thallium manganese chromium fluoride (Tl2MnCr3F12) (#166) was studied in DFT-HSE06, where its computed bandgap E_g for a single spin orientation equals 4.68 eV.

iron chromium germanide (Fe2CrGe) (#216) was studied in DFT-HSE06, where its computed bandgap E_g for a single spin orientation equals 0.31 eV.